formula & symmetry & system & functional & remark & result \\
\hline
Ti2MoAl (110) & P4/mmm & 6.8 Å film & HSE06 hybrid DFT & doubtful: it includes the strain energy of another functional's geometry & E_surf 2.37 J m⁻² \\
Sc2Fe3Si5 & P4/mnc & neutral silicon vacancy (VSi), site 8g at 0.18 0.68 0.25, Si-rich & r2SCAN meta-GGA & - & unrelaxed defect formation energy 2.08 eV \\